Calculated properties

We ran r²SCAN on orthorhombic In₄Ni₂Sc₅ (No. 55) and found that its electrons per atom (filled shells, Sc 3d) is 1.9, its band centre from the Fermi level (filled shells, Sc 3d) is -1.78 eV, its electrons per atom (filled shells, Ni 3d) is 8.9, its band centre from the Fermi level (filled shells, Ni 3d) is -2.11 eV, its electrons per atom (filled shells, In 5s) is 1.2 and its band centre from the Fermi level (filled shells, In 5s) is -6.04 eV.

We ran r²SCAN on tetragonal In₂CaBa₂O₆ (No. 139) and found that its electrons per atom (filled shells, Ba 5p) is 5.9, its band centre from the valence band top (filled shells, Ba 5p) is -11.33 eV, its electrons per atom (filled shells, In 5s) is 0.6, its band centre from the valence band top (filled shells, In 5s) is -5.14 eV, its electrons per atom (filled shells, In 5p) is 0.8 and its band centre from the valence band top (filled shells, In 5p) is -3.05 eV.

When LaAgAuSi2 (I-4m2) is calculated with r²SCAN, the electrons per atom (filled shells, Au 5d) is 9.6, the band centre from the Fermi level (filled shells, Au 5d) is -5.43 eV, the electrons per atom (filled shells, Si 3p) is 3.1 and the band centre from the Fermi level (filled shells, Si 3p) is -3.49 eV.

We ran r²SCAN on tetragonal In₂RuSc₂ (No. 139) and found that its electrons per atom (filled shells, Sc 3d) is 1.8, its band centre from the Fermi level (filled shells, Sc 3d) is -2.13 eV, its electrons per atom (filled shells, Ru 4d) is 7.5, its band centre from the Fermi level (filled shells, Ru 4d) is -2.32 eV, its electrons per atom (filled shells, In 5s) is 1.2 and its band centre from the Fermi level (filled shells, In 5s) is -5.55 eV.

When monoclinic C₁₀H₇ClN₂ (No. 14) is calculated with r2SCAN+rVV10, the electrons per atom (filled shells, C 2p) is 2.7, the band centre from the valence band top (filled shells, C 2p) is -5.36 eV, the electrons per atom (filled shells, H 1s) is 0.6, the band centre from the valence band top (filled shells, H 1s) is -6.63 eV, the electrons per atom (filled shells, N 2p) is 3.5 and the band centre from the valence band top (filled shells, N 2p) is -4.98 eV.

When rhombohedral Pt₈RhY₃ (No. 160) is calculated with r²SCAN, the electrons per atom (filled shells, Y 4d) is 2.0, the band centre from the Fermi level (filled shells, Y 4d) is -3.12 eV, the electrons per atom (filled shells, Rh 4d) is 8.4, the band centre from the Fermi level (filled shells, Rh 4d) is -1.54 eV, the electrons per atom (filled shells, Pt 5d) is 8.9 and the band centre from the Fermi level (filled shells, Pt 5d) is -3.57 eV.

When tetragonal ZnCoFeGe (No. 119) is calculated with r²SCAN, the electrons per atom (filled shells, Ge 4s) is 1.5, the band centre from the Fermi level (filled shells, Ge 4s) is -10.22 eV, the electrons per atom (filled shells, Ge 4p) is 3.4 and the band centre from the Fermi level (filled shells, Ge 4p) is -4.88 eV.

We ran r2SCAN+rVV10 on monoclinic PbCs₄O₃ (No. 4) and found that its electrons per atom (filled shells, Cs 5p) is 5.9, its band centre from the valence band top (filled shells, Cs 5p) is -8.63 eV, its electrons per atom (filled shells, Pb 6s) is 1.5, its band centre from the valence band top (filled shells, Pb 6s) is -6.26 eV, its electrons per atom (filled shells, Pb 6p) is 1.5 and its band centre from the valence band top (filled shells, Pb 6p) is -1.79 eV.